Simulation summary

r2SCAN+D3(BJ)-ATM gives Cu2ZnI4 (I-42m, no. 121) a volume of the conventional unit cell of 427.7 Å³ and a number of atoms in the cell of 14.

PET-OMAD-S (machine-learned potential) predicts that ZrSi5Ge6 (Pmm2) has a volume of the conventional unit cell of 268.7 Å³ and a number of atoms in the cell of 12.

DFT-r2SCAN predicts that Cu3P4S3Br3 (Pnma, no. 62) has a volume of the conventional unit cell (52 atoms) of 1231 Å³.

DFT-PBE gives PtPdSi (I-4m2) a volume of the conventional unit cell (6 atoms) of 94.53 Å³.

SevenNet-l3i5 (machine-learned potential) predicts that K4NaLiB2P4 (Cm, no. 8) has a volume of the conventional unit cell of 636.2 Å³ and a number of formula units Z of 2.

AM05 gives NbPt (P4/mmm, no. 123) a volume of the conventional unit cell (Z = 1) of 31.71 Å³.

DFT-r2SCAN gives Pr2RhAu (P21/m, no. 11) a volume of the conventional unit cell (Z = 2) of 200.1 Å³ and a volume per atom of 25.01 Å³.

DFT-r2SCAN gives Y5Ge3 (P63/mcm, no. 193) a volume of the conventional unit cell (Z = 2) of 402.2 Å³.

DFT-PBEsol predicts that HgAl2Te4 (P-42m) has a volume of the conventional unit cell (Z = 1) of 221.9 Å³.

SCAN gives Zr2InAl (P4/mmm) a volume of the conventional unit cell of 81.53 Å³ and a number of formula units Z of 1.

DFT-PBEsol gives Ti3Si4 (Cmcm, no. 63) a volume of the conventional unit cell of 404.0 Å³ and a number of formula units Z of 4.

PET-OMAD-S (machine-learned potential) gives AuRhS2 (R-3m, no. 166) a volume of the conventional unit cell (hexagonal axes, 12 atoms) of 221.7 Å³.

DFT-PBEsol predicts that Au2AgIn (Pmm2, no. 25) has a volume of the conventional unit cell of 71.90 Å³, a number of formula units Z of 1 and a volume per atom of 17.97 Å³.

DFT-PBEsol gives ordered Ta1.5Nb0.5W (P4/mmm, no. 123) a volume of the conventional unit cell (6 atoms) of 101.2 Å³ and a volume per atom of 16.86 Å³.

PET-MAD-S 1.6 (machine-learned potential) predicts that MgZn2CdS2Se2 (Pm, no. 6) has a volume of the conventional unit cell (8 atoms) of 186.5 Å³.

DFT-PBE gives BaPb2Bi2 (P-3m1, no. 164) a volume of the conventional unit cell (Z = 1) of 208.7 Å³.